Calculations on ULuBa2O6 [Fm-3m, No. 225] with r²SCAN+U yield a highest O NQR frequency of 0.247 MHz.